When La2O7Pd2 [Fd-3m] is calculated with r²SCAN (on a learned potential's structures, which DFT didn't relax again where its forces were small, with any size correction from that potential's own relaxations) (remark: here with no correction for the supercell's size), the lowest energy barrier for long-range migration of interstitial Cu is 1.569 eV.